At the r2SCAN level, Ta2Cs3As4O12Cl [C2/m] shows a volumetric mass density of 4.87 g cm⁻³, an energy relative to competing phases of 25 meV/atom and an atomization energy per atom of 5.03 eV/atom.

According to r²SCAN+U, MgTi5O10 [P21] has a volumetric mass density of 3.79 g cm⁻³ and an energy relative to competing phases of -3 meV/atom.

At the PBEsol level, NaBiS2 (sodium bismuth disulfide) [I41/amd] shows a volumetric mass density of 5.369 g cm⁻³, a nearest-neighbor distance averaged over all atoms of 2.807 Å, a lattice constant a of 5.611 Å, a cell length c of 11.64 Å and a mean Bi-site bond distance (CN = 2) of 2.807 Å.

According to r2SCAN, CsRb5C2O6F2 [Pm] has a volumetric mass density of 3.888 g cm⁻³, a nearest-neighbor distance averaged over all atoms of 2.011 Å, a lattice constant a of 7.618 Å, a b-axis length of 6.014 Å, a cell length c of 7.653 Å and a lattice parameter β (conventional cell) of 119.0 deg.

At the r²SCAN+rVV10 level, amorphous Si76B24 oxide (remark: a learned potential made the glass) shows a gravimetric density of 2.165 g cm⁻³, a modulus of elasticity in tension of 59.355 GPa, a ⟨CN_cation⟩ of 3.765, an average nearest-neighbor bond length of 1.573 Å and a formation energy E_f of -2.867 eV/atom.

According to r2SCAN, RuAlO4 [P21/c] has a volumetric mass density of 5.43 g cm⁻³, an energy relative to competing phases of 7 meV/atom and an atomization energy per atom of 5.53 eV/atom.

According to r2SCAN, Ta3AlN4 [P63/mmc] has a volumetric mass density of 12.97 g cm⁻³, an atomization energy per atom of 7.14 eV/atom and a DOS at the Fermi level of 0.011 per eV per atom.

According to r2SCAN, SnHf3O8 [P2] has a volumetric mass density of 8.902 g cm⁻³, a nearest-neighbor distance averaged over all atoms of 2.035 Å, a lattice constant a of 4.883 Å, a b-axis length of 5.728 Å, a cell length c of 5.217 Å and a lattice parameter β (conventional cell) of 90.51 deg.

At the r2SCAN level, Fe–Co–B glass (39 at.% Fe, 31 at.% Co and 30 at.% B) (remark: a learned potential made the glass) shows a specific mass of 7.53 g cm⁻³.

According to r2SCAN, Lu5Ge3 [P63/mcm] has a volumetric mass density of 9.97 g cm⁻³, an energy relative to competing phases of -65 meV/atom, an atomization energy per atom of 5.03 eV/atom and a DOS at the Fermi level of 0.43 per eV per atom.

According to PBEsol, Mg4CdZnTi2 [P4/mmm] (superlattice with a 2 + 2 repeat) has a volumetric mass density of 4.181 g cm⁻³, a nearest-neighbor distance averaged over all atoms of 2.913 Å, a lattice constant a of 4.119 Å, a cell length c of 17.35 Å, an average distance from Zn to its 12 nearest neighbors of 2.940 Å and an average distance from Cd to its 12 nearest neighbors of 2.991 Å.

According to r2SCAN, Sr2Gd2O5 [Pbam] has a volumetric mass density of 6.58 g cm⁻³, an energy relative to competing phases of 41 meV/atom and an atomization energy per atom of 6.22 eV/atom.

At the r²SCAN+rVV10 level, Y2ZrN2S2 [Pnma] shows a volumetric mass density of 4.84 g cm⁻³, an energy relative to competing phases of 10 meV/atom and an atomization energy per atom of 6.53 eV/atom.

At the r2SCAN level, YMoC2 [Pnma] shows a volumetric mass density of 6.66 g cm⁻³, an energy relative to competing phases of 29 meV/atom, an atomization energy per atom of 6.61 eV/atom and a DOS at the Fermi level of 0.33 per eV per atom.

According to a learned potential, amorphous Si81Y19 oxide has a specific mass of 2.716 g cm⁻³, an atom density of 67.780 atoms/nm³ and a ⟨CN_cation⟩ of 4.393.

At the r²SCAN+rVV10 level, PbSe2 (lead diselenide) [Pnnm] (remark: elastically unstable) shows a volumetric mass density of 6.49 g cm⁻³.

When InN (P63mc) is measured, the density is 6.81 g/cm³ (298 K) and the cohesive energy is 3.86 eV per atom (heats of formation). At the r2SCAN level, rock-salt indium(III) nitride [Fm-3m] shows a volumetric mass density of 8.48 g cm⁻³, an energy relative to competing phases of 169 meV/atom and an atomization energy per atom of 3.52 eV/atom.

According to r2SCAN, Pa3C4 [I-43d] has a volumetric mass density of 11.85 g cm⁻³, an energy relative to competing phases of 325 meV/atom, an atomization energy per atom of 7.25 eV/atom and a DOS at the Fermi level of 0.88 per eV per atom.

According to r2SCAN, Sn4ZnAu3Sr2 [P-4m2] has a volumetric mass density of 8.74 g cm⁻³.

At the r2SCAN level, AuCa2O2Cl [R-3m] shows a volumetric mass density of 5.05 g cm⁻³, an energy relative to competing phases of 0 meV/atom and an atomization energy per atom of 4.79 eV/atom.

At the r2SCAN level, IrGe2 [Fm-3m] shows a volumetric mass density of 10.82 g cm⁻³, an energy relative to competing phases of 49 meV/atom, an atomization energy per atom of 5.16 eV/atom and a DOS at the Fermi level of 0.38 per eV per atom.

At the r2SCAN level, RhTe3 [Im-3] shows a volumetric mass density of 7.26 g cm⁻³, an energy relative to competing phases of 181 meV/atom, an atomization energy per atom of 3.24 eV/atom and a DOS at the Fermi level of 0.53 per eV per atom.

Experiment gives CuAlO2 (delafossite, R-3m) a density of 5.06 g/cm³. According to r2SCAN, 2H-CuAlO2 [P63/mmc] has a volumetric mass density of 5.14 g cm⁻³, an energy relative to competing phases of -27 meV/atom and an atomization energy per atom of 5.58 eV/atom.

According to r²SCAN+rVV10, As–Se glass (19 at.% As and 81 at.% Se) (remark: a learned potential made the glass) has a specific mass of 4.33 g cm⁻³.

At the r²SCAN+rVV10 level, K2MoS4 (dipotassium tetrathiomolybdate) [Pnma] shows a volumetric mass density of 2.63 g cm⁻³, an energy relative to competing phases of -34 meV/atom and an atomization energy per atom of 3.99 eV/atom.

When Sb2S3 (orthorhombic, Pnma) is measured, the density is 4.6 g/cm³. According to rVV10, Sb2S3 (antimony(III) sulfide) [Pmn21] has a volumetric mass density of 3.772 g cm⁻³, a nearest-neighbor distance averaged over all atoms of 2.527 Å, a lattice constant a of 12.46 Å, a b-axis length of 5.634 Å, a cell length c of 4.258 Å and a mean Sb-site bond distance (CN = 3) of 2.542 Å.

At the r2SCAN level, VPd5Se [P4/mmm] shows a volumetric mass density of 9.83 g cm⁻³, an energy relative to competing phases of 73 meV/atom, an atomization energy per atom of 4.21 eV/atom and a DOS at the Fermi level of 0.47 per eV per atom.

According to r2SCAN, Fe–Nb–Si glass (65 at.% Fe, 20 at.% Nb and 15 at.% Si) (remark: a learned potential made the glass; some cells are partly ordered) has a specific mass of 7.48 g cm⁻³.

At the r2SCAN level, Al2LiLu3 [P4/mmm] shows a volumetric mass density of 7.330 g cm⁻³, a nearest-neighbor distance averaged over all atoms of 3.036 Å, a lattice constant a of 3.475 Å, a cell length c of 10.99 Å and an average distance from the Lu site to its first coordination shell of 3.189 Å.

At the r²SCAN+rVV10 level, AlSiON glass (31.6 at.% Al, 11.1 at.% Si, 32.7 at.% O and 24.6 at.% N) (remark: a learned potential made the glass) shows a specific mass of 3.03 g cm⁻³.

Experimentally, Ag2HgS2 (P21/c) has a density of 7.846 g/cm³ (imiterite, calculated from cell, X-ray). According to r²SCAN+rVV10, imiterite (Ag2HgS2) [P21/c] has a volumetric mass density of 7.88 g cm⁻³, an energy relative to competing phases of -4 meV/atom and an atomization energy per atom of 2.81 eV/atom.

At the r2SCAN level, AuKRbBr4 [Pmmm] shows a volumetric mass density of 4.222 g cm⁻³, a nearest-neighbor distance averaged over all atoms of 2.833 Å, a lattice constant a of 4.385 Å, a b-axis length of 7.459 Å, a cell length c of 7.710 Å and an average distance from K to its 8 nearest neighbors of 3.413 Å.